Computed values

Q: What does DFT (PBE) give for monoclinic CeSi₂Tc [P2₁/m]?
A: The conventional cell volume (Z = 2) is 149.3 Å³.

Q: What does r2SCAN meta-GGA give for trigonal B₂CaNa₃O₆ [P3̄m1]?
A: The unit cell volume (12 atoms) is 153.7 Å³.

Task: estimate the HSE06 hybrid DFT result for Mg2VO3 [C2/m].
Answer: unit-cell volume 113.9 Å³ and number of atoms in the cell 12

Q: What does r²SCAN+rVV10 give for monoclinic Br₃F [Cm]?
A: The conventional cell volume (8 atoms) is 210.9 Å³.